Simulation summary

crystal; symmetry; case; method; Sommerfeld coefficient γ [mJ/(mol K²)]
SrCaPd2CuGe3; P1; -1% uniaxial strain along [001]; PBEsol+DMFT; 10.200
Y2CoAl4Ge2; -; (001) film, about 10 Å thick (on the ordered crystal's own axes); PBEsol+DMFT; 20.466
PtV2S6; C2/m, monoclinic; -1% uniaxial strain along [010]; PBEsol+DMFT; 4.050
Mo6PtGa; Pm-3, cubic; -; PBEsol+DMFT; 10.568
MoSi7C8; P3m1, trigonal; -; PBEsol+DMFT; 3.10
YTi2N3; I4/mmm, tetragonal; on the lattice of YZr2N3; PBEsol+DMFT; 7.938
CrTi3C2N2; P-6m2, hexagonal; -; PBEsol+DMFT; 41.584
Ta4Nb2Al7; R3m, rhombohedral; -; PBEsol+DMFT; 22.32